DFT results

We ran r2SCAN meta-GGA on hexagonal SnRhTi [P-62m, no. 189] and found that its plasma energy ħω_p is 1.38 eV, its root-mean-square Fermi velocity is 1.93 ×10⁵ m/s, its product of electrical resistivity ρ and carrier mean free path λ is 55.2 ×10⁻¹⁶ Ω m², its ω_p,min is 0.82 eV, its maximum Drude plasma frequency is 2.09 eV and its resistivity scaling figure of merit ρλ for the best axis is 26.6 ×10⁻¹⁶ Ω m².

When orthorhombic Bi2GaIn5 [Pbam, no. 55] is calculated with r2SCAN+rVV10, the plasma energy ħω_p is 6.09 eV, the root-mean-square Fermi velocity is 9.29 ×10⁵ m/s, the product of electrical resistivity ρ and carrier mean free path λ is 13.2 ×10⁻¹⁶ Ω m², the ω_p,min is 5.43 eV, the maximum Drude plasma frequency is 6.76 eV and the resistivity scaling figure of merit ρλ for the best axis is 10.6 ×10⁻¹⁶ Ω m².

When Cu6In [R-3] is calculated with r2SCAN meta-GGA, the plasma energy ħω_p is 7.79 eV, the root-mean-square Fermi velocity is 9.83 ×10⁵ m/s, the product of electrical resistivity ρ and carrier mean free path λ is 8.50 ×10⁻¹⁶ Ω m², the ω_p,min is 7.18 eV, the maximum Drude plasma frequency is 8.08 eV and the resistivity scaling figure of merit ρλ for the best axis is 8.29 ×10⁻¹⁶ Ω m².

We ran r2SCAN meta-GGA on Sr2Pt4Al3Ge [P-4m2] and found that its plasma energy ħω_p is 4.68 eV, its root-mean-square Fermi velocity is 6.09 ×10⁵ m/s, its product of electrical resistivity ρ and carrier mean free path λ is 14.5 ×10⁻¹⁶ Ω m², its ω_p,min is 2.99 eV, its maximum Drude plasma frequency is 5.32 eV and its resistivity scaling figure of merit ρλ for the best axis is 11.4 ×10⁻¹⁶ Ω m².

We ran r2SCAN meta-GGA on tetragonal InAgLa4 [P4/mmm, no. 123] and found that its plasma energy ħω_p is 2.84 eV, its root-mean-square Fermi velocity is 3.57 ×10⁵ m/s, its product of electrical resistivity ρ and carrier mean free path λ is 23.6 ×10⁻¹⁶ Ω m², its ω_p,min is 1.15 eV, its maximum Drude plasma frequency is 3.38 eV and its resistivity scaling figure of merit ρλ for the best axis is 17.0 ×10⁻¹⁶ Ω m².

When monoclinic Ga3AgSr3 [C2/m, no. 12] is calculated with r2SCAN meta-GGA, the plasma energy ħω_p is 2.47 eV, the root-mean-square Fermi velocity is 3.05 ×10⁵ m/s, the product of electrical resistivity ρ and carrier mean free path λ is 26.9 ×10⁻¹⁶ Ω m², the ω_p,min is 1.49 eV, the maximum Drude plasma frequency is 2.93 eV and the resistivity scaling figure of merit ρλ for the best axis is 19.6 ×10⁻¹⁶ Ω m².

When trigonal Ga2AuCuHf2 [P3m1, no. 156] is calculated with r2SCAN meta-GGA, the plasma energy ħω_p is 2.60 eV, the root-mean-square Fermi velocity is 4.31 ×10⁵ m/s, the product of electrical resistivity ρ and carrier mean free path λ is 35.9 ×10⁻¹⁶ Ω m², the ω_p,min is 2.01 eV, the maximum Drude plasma frequency is 2.84 eV and the resistivity scaling figure of merit ρλ for the best axis is 31.6 ×10⁻¹⁶ Ω m².

We ran r2SCAN meta-GGA on hexagonal Al3PtLa3Ge2 [P-62m, no. 189] and found that its plasma energy ħω_p is 2.72 eV, its root-mean-square Fermi velocity is 3.47 ×10⁵ m/s, its product of electrical resistivity ρ and carrier mean free path λ is 25.2 ×10⁻¹⁶ Ω m², its ω_p,min is 2.61 eV, its maximum Drude plasma frequency is 2.77 eV and its resistivity scaling figure of merit ρλ for the best axis is 24.6 ×10⁻¹⁶ Ω m².

We ran r2SCAN meta-GGA on orthorhombic Al3Fe2La [Cmcm, no. 63] and found that its plasma energy ħω_p is 1.70 eV, its root-mean-square Fermi velocity is 1.79 ×10⁵ m/s, its product of electrical resistivity ρ and carrier mean free path λ is 33.7 ×10⁻¹⁶ Ω m², its ω_p,min is 1.57 eV, its maximum Drude plasma frequency is 1.92 eV and its resistivity scaling figure of merit ρλ for the best axis is 25.3 ×10⁻¹⁶ Ω m².

We ran r2SCAN meta-GGA on trigonal Ti3Hf2N4 [P-3m1, no. 164] and found that its plasma energy ħω_p is 4.05 eV, its root-mean-square Fermi velocity is 4.42 ×10⁵ m/s, its product of electrical resistivity ρ and carrier mean free path λ is 13.9 ×10⁻¹⁶ Ω m², its ω_p,min is 3.82 eV, its maximum Drude plasma frequency is 4.47 eV and its resistivity scaling figure of merit ρλ for the best axis is 11.5 ×10⁻¹⁶ Ω m².

When rhombohedral Zn15Cu2Zr2 [R-3m, no. 166] is calculated with r2SCAN meta-GGA, the plasma energy ħω_p is 3.98 eV, the root-mean-square Fermi velocity is 5.78 ×10⁵ m/s, the product of electrical resistivity ρ and carrier mean free path λ is 18.9 ×10⁻¹⁶ Ω m², the ω_p,min is 3.93 eV, the maximum Drude plasma frequency is 4.07 eV and the resistivity scaling figure of merit ρλ for the best axis is 18.7 ×10⁻¹⁶ Ω m².

When tetragonal SnIrRhSc [I-4m2, no. 119] is calculated with r2SCAN meta-GGA, the plasma energy ħω_p is 5.06 eV, the root-mean-square Fermi velocity is 8.35 ×10⁵ m/s, the product of electrical resistivity ρ and carrier mean free path λ is 16.1 ×10⁻¹⁶ Ω m², the ω_p,min is 2.39 eV, the maximum Drude plasma frequency is 8.10 eV and the resistivity scaling figure of merit ρλ for the best axis is 6.39 ×10⁻¹⁶ Ω m².

We ran r2SCAN meta-GGA on hexagonal RuYB [P-6m2, no. 187] and found that its plasma energy ħω_p is 3.80 eV, its root-mean-square Fermi velocity is 4.73 ×10⁵ m/s, its product of electrical resistivity ρ and carrier mean free path λ is 17.9 ×10⁻¹⁶ Ω m², its ω_p,min is 3.38 eV, its maximum Drude plasma frequency is 4.00 eV and its resistivity scaling figure of merit ρλ for the best axis is 16.6 ×10⁻¹⁶ Ω m².

We ran r2SCAN meta-GGA on orthorhombic RhMgSc [Pnma, no. 62] and found that its plasma energy ħω_p is 3.87 eV, its root-mean-square Fermi velocity is 4.27 ×10⁵ m/s, its product of electrical resistivity ρ and carrier mean free path λ is 15.3 ×10⁻¹⁶ Ω m², its ω_p,min is 3.69 eV, its maximum Drude plasma frequency is 4.19 eV and its resistivity scaling figure of merit ρλ for the best axis is 12.4 ×10⁻¹⁶ Ω m².

We ran r2SCAN meta-GGA on tetragonal Tl2ScLi [P4/mmm, no. 123] and found that its plasma energy ħω_p is 5.37 eV, its root-mean-square Fermi velocity is 7.40 ×10⁵ m/s, its product of electrical resistivity ρ and carrier mean free path λ is 13.6 ×10⁻¹⁶ Ω m², its ω_p,min is 4.86 eV, its maximum Drude plasma frequency is 6.26 eV and its resistivity scaling figure of merit ρλ for the best axis is 9.11 ×10⁻¹⁶ Ω m².

We ran r2SCAN+rVV10 on orthorhombic Sc5Sb4Te [Immm, no. 71] and found that its plasma energy ħω_p is 3.03 eV, its root-mean-square Fermi velocity is 5.94 ×10⁵ m/s, its product of electrical resistivity ρ and carrier mean free path λ is 32.9 ×10⁻¹⁶ Ω m², its ω_p,min is 2.79 eV, its maximum Drude plasma frequency is 3.27 eV and its resistivity scaling figure of merit ρλ for the best axis is 28.7 ×10⁻¹⁶ Ω m².

We ran r2SCAN meta-GGA on hexagonal Co6PaSi4 [P-6m2, no. 187] and found that its plasma energy ħω_p is 1.94 eV, its root-mean-square Fermi velocity is 2.11 ×10⁵ m/s, its product of electrical resistivity ρ and carrier mean free path λ is 29.3 ×10⁻¹⁶ Ω m², its ω_p,min is 1.60 eV, its maximum Drude plasma frequency is 2.48 eV and its resistivity scaling figure of merit ρλ for the best axis is 18.5 ×10⁻¹⁶ Ω m².

We ran r2SCAN+U on rhombohedral WBiO2 [R-3m, no. 166] and found that its plasma energy ħω_p is 5.77 eV, its root-mean-square Fermi velocity is 12.8 ×10⁵ m/s, its product of electrical resistivity ρ and carrier mean free path λ is 19.7 ×10⁻¹⁶ Ω m², its ω_p,min is 1.08 eV, its maximum Drude plasma frequency is 7.02 eV and its resistivity scaling figure of merit ρλ for the best axis is 13.5 ×10⁻¹⁶ Ω m².

When tetragonal MnTa4Ge [P4/mcc, no. 124] is calculated with r2SCAN meta-GGA, the plasma energy ħω_p is 1.72 eV, the root-mean-square Fermi velocity is 1.66 ×10⁵ m/s, the product of electrical resistivity ρ and carrier mean free path λ is 30.8 ×10⁻¹⁶ Ω m², the ω_p,min is 1.70 eV, the maximum Drude plasma frequency is 1.75 eV and the resistivity scaling figure of merit ρλ for the best axis is 29.9 ×10⁻¹⁶ Ω m².

We ran r2SCAN meta-GGA on orthorhombic Cu4Mg4Y3 [Immm, no. 71] and found that its plasma energy ħω_p is 4.14 eV, its root-mean-square Fermi velocity is 4.44 ×10⁵ m/s, its product of electrical resistivity ρ and carrier mean free path λ is 14.1 ×10⁻¹⁶ Ω m², its ω_p,min is 3.66 eV, its maximum Drude plasma frequency is 4.56 eV and its resistivity scaling figure of merit ρλ for the best axis is 10.8 ×10⁻¹⁶ Ω m².

We ran r2SCAN meta-GGA on MgIrAsO6 [P-31c] and found that its plasma energy ħω_p is 0.71 eV, its root-mean-square Fermi velocity is 1.60 ×10⁵ m/s, its product of electrical resistivity ρ and carrier mean free path λ is 167 ×10⁻¹⁶ Ω m², its ω_p,min is 0.07 eV, its maximum Drude plasma frequency is 0.87 eV and its resistivity scaling figure of merit ρλ for the best axis is 112 ×10⁻¹⁶ Ω m².

We ran r2SCAN meta-GGA on tetragonal GaZn4Au3Ca2 [P-4m2, no. 115] and found that its plasma energy ħω_p is 5.52 eV, its root-mean-square Fermi velocity is 7.49 ×10⁵ m/s, its product of electrical resistivity ρ and carrier mean free path λ is 13.0 ×10⁻¹⁶ Ω m², its ω_p,min is 3.60 eV, its maximum Drude plasma frequency is 6.27 eV and its resistivity scaling figure of merit ρλ for the best axis is 10.2 ×10⁻¹⁶ Ω m².

We ran r2SCAN meta-GGA on rhombohedral Ga7Pd2Ca3 [R-3m, no. 166] and found that its plasma energy ħω_p is 4.96 eV, its root-mean-square Fermi velocity is 6.46 ×10⁵ m/s, its product of electrical resistivity ρ and carrier mean free path λ is 13.7 ×10⁻¹⁶ Ω m², its ω_p,min is 4.55 eV, its maximum Drude plasma frequency is 5.16 eV and its resistivity scaling figure of merit ρλ for the best axis is 12.8 ×10⁻¹⁶ Ω m².

When monoclinic Pd2Ca8Sb [C2/m, no. 12] is calculated with r2SCAN meta-GGA, the plasma energy ħω_p is 2.22 eV, the root-mean-square Fermi velocity is 3.28 ×10⁵ m/s, the product of electrical resistivity ρ and carrier mean free path λ is 35.3 ×10⁻¹⁶ Ω m², the ω_p,min is 2.14 eV, the maximum Drude plasma frequency is 2.34 eV and the resistivity scaling figure of merit ρλ for the best axis is 32.1 ×10⁻¹⁶ Ω m².

We ran r2SCAN meta-GGA on monoclinic IrNi3Ge4 [Pm, no. 6] and found that its plasma energy ħω_p is 3.63 eV, its root-mean-square Fermi velocity is 5.07 ×10⁵ m/s, its product of electrical resistivity ρ and carrier mean free path λ is 20.0 ×10⁻¹⁶ Ω m², its ω_p,min is 2.72 eV, its maximum Drude plasma frequency is 4.13 eV and its resistivity scaling figure of merit ρλ for the best axis is 16.0 ×10⁻¹⁶ Ω m².

We ran r2SCAN meta-GGA on orthorhombic In4Mg3Y2 [Cmce, no. 64] and found that its plasma energy ħω_p is 3.32 eV, its root-mean-square Fermi velocity is 4.83 ×10⁵ m/s, its product of electrical resistivity ρ and carrier mean free path λ is 23.2 ×10⁻¹⁶ Ω m², its ω_p,min is 2.58 eV, its maximum Drude plasma frequency is 3.75 eV and its resistivity scaling figure of merit ρλ for the best axis is 18.5 ×10⁻¹⁶ Ω m².

When monoclinic ZnCuSe2 [Cm, no. 8] is calculated with r2SCAN meta-GGA, the plasma energy ħω_p is 3.14 eV, the root-mean-square Fermi velocity is 3.90 ×10⁵ m/s, the product of electrical resistivity ρ and carrier mean free path λ is 20.7 ×10⁻¹⁶ Ω m², the ω_p,min is 2.52 eV, the maximum Drude plasma frequency is 3.69 eV and the resistivity scaling figure of merit ρλ for the best axis is 15.2 ×10⁻¹⁶ Ω m².

When tetragonal ZrY4 [I4/m, no. 87] is calculated with r2SCAN meta-GGA, the plasma energy ħω_p is 2.64 eV, the root-mean-square Fermi velocity is 2.83 ×10⁵ m/s, the product of electrical resistivity ρ and carrier mean free path λ is 21.4 ×10⁻¹⁶ Ω m², the ω_p,min is 2.21 eV, the maximum Drude plasma frequency is 3.33 eV and the resistivity scaling figure of merit ρλ for the best axis is 13.3 ×10⁻¹⁶ Ω m².

We ran r2SCAN meta-GGA on Y3PtAu2 [P4/mmm] and found that its plasma energy ħω_p is 5.50 eV, its root-mean-square Fermi velocity is 6.42 ×10⁵ m/s, its product of electrical resistivity ρ and carrier mean free path λ is 11.3 ×10⁻¹⁶ Ω m², its ω_p,min is 4.98 eV, its maximum Drude plasma frequency is 5.74 eV and its resistivity scaling figure of merit ρλ for the best axis is 10.3 ×10⁻¹⁶ Ω m².

We ran r2SCAN meta-GGA on tetragonal MoTa [P4/nmm, no. 129] and found that its plasma energy ħω_p is 6.60 eV, its root-mean-square Fermi velocity is 6.66 ×10⁵ m/s, its product of electrical resistivity ρ and carrier mean free path λ is 8.28 ×10⁻¹⁶ Ω m², its ω_p,min is 5.23 eV, its maximum Drude plasma frequency is 7.19 eV and its resistivity scaling figure of merit ρλ for the best axis is 6.94 ×10⁻¹⁶ Ω m².

We ran r2SCAN meta-GGA on tetragonal Au8Pt [I4/mmm, no. 139] and found that its plasma energy ħω_p is 6.84 eV, its root-mean-square Fermi velocity is 11.0 ×10⁵ m/s, its product of electrical resistivity ρ and carrier mean free path λ is 12.2 ×10⁻¹⁶ Ω m², its ω_p,min is 6.25 eV, its maximum Drude plasma frequency is 7.12 eV and its resistivity scaling figure of merit ρλ for the best axis is 11.4 ×10⁻¹⁶ Ω m².

We ran r2SCAN meta-GGA on tetragonal AlIr4Mg3 [P4/mmm, no. 123] and found that its plasma energy ħω_p is 7.12 eV, its root-mean-square Fermi velocity is 8.01 ×10⁵ m/s, its product of electrical resistivity ρ and carrier mean free path λ is 8.64 ×10⁻¹⁶ Ω m², its ω_p,min is 5.70 eV, its maximum Drude plasma frequency is 7.73 eV and its resistivity scaling figure of merit ρλ for the best axis is 7.34 ×10⁻¹⁶ Ω m².